DFT results

At the PBEsol+D3(BJ) level, Zn₂GeSiN₄ (space group I4̄) ((001)-plane biaxial strain: -3%) shows a theoretical min. direct gap of 2.790 eV.

According to r2SCAN meta-GGA, HfZrO4 (space group I41md) (remark: signs depend on the cell's orientation) has an electro-optic tensor element r13 of 0.03 pm/V, an electro-optic tensor element r51 of 0.01 pm/V and an electro-optic tensor element r33 of -0.01 pm/V.

According to r2SCAN meta-GGA, Nb₂W₃Mo₂ (space group C2/m) has a spectral extent of optical hyperbolicity of 0.00 eV and a mean imaginary dielectric constant ε₂ due to interband transitions at wavelengths of 800 to 2500 nm of 34.

According to r2SCAN meta-GGA, SrCuF4 (space group I4/mcm) has a maximum local magnetic moment of 0.76 μ_B, a spontaneous magnetization of 0.00 T and a min(E_non-FM) − E_FM of -1 meV per magnetic atom.

According to r2SCAN+rVV10, C14H28CoN2O16P4 (space group P-1) has an elastic stiffness constant C45 of -0.4 GPa, an elastic stiffness constant C46 of 0.3 GPa and an elastic stiffness constant C56 of -1.0 GPa.

At the r2SCAN meta-GGA level, Co3Ni2Pt4 (space group C2/m) shows a theoretical fundamental gap including spin–orbit effects of 0.00 eV.

At the r2SCAN meta-GGA level, Cu₂CdGeSeS₃ (space group Cm) shows a crystallographic density D_x of 4.93 g cm⁻³, an energy above the convex hull of competing phases of 13 meV per atom and an atomization energy per atom of 3.50 eV atom⁻¹.

According to rVV10, Bi substituting for Se (site 5 of 8) in Ga₃AlSe₄ (space group P3m1) (1 of 24 replaced) (remark: doubtful) has a theoretical largest spacing between adjacent energy levels near the Fermi level of 0.216 eV.

According to r2SCAN+U, FeRu₃O₆ (space group Cmmm) has an iron electric field gradient (V_zz) of 14.6 ×10²¹ V/m² and an EFG asymmetry parameter η at the Fe site of 0.99.

At the r2SCAN meta-GGA level, Na₄Mg(SCN)₆ (space group P3̄1c) shows an elastic stiffness constant C11 of 25.9 GPa, an elastic stiffness constant C12 of 6.3 GPa, an elastic stiffness constant C13 of 6.1 GPa, an elastic stiffness constant C33 of 32.8 GPa, an elastic stiffness constant C44 of 7.2 GPa and an elastic stiffness constant C15 of -2.0 GPa.

According to r2SCAN+rVV10, chalcopyrite magnesium silicon arsenide has a bulk elastic modulus of 67 GPa.

According to r2SCAN meta-GGA, TiGeO₄ (space group Cmmm) (at 10 GPa) has a longest O bond length in the first coordination shell of 1.953 angstrom and a volume strain ε_V of -3.752 %.